| Compound | Space group | Method | Cell volume V [Å³] | Number of atoms in the cell |
|---|---|---|---|---|
| MnPt6In | P4/mmm | r²SCAN-L | 127.3 | 8 |